Q: What does DFT (r2SCAN) give for BeZn<sub>4</sub>SeTe<sub>4</sub> (Imm2, #44) ((100) in-plane biaxial strain of +1%)?
A: The maximum first-shell bond length around zinc is 2.647 Å and the lattice strain perpendicular to the (100) planes is -0.626 %.